Computed values

crystal & space group & method & magnetic polarization J [T] & spin polarisation P(E_F) [%] \\
\hline
Fe3Ni2Pt4 & C2/m, no. 12 & DFT (r2SCAN) & 1.21 & -58 \\
MgRhPt6 & P4/mmm, no. 123 & DFT (r2SCAN) & 0.22 & -16 \\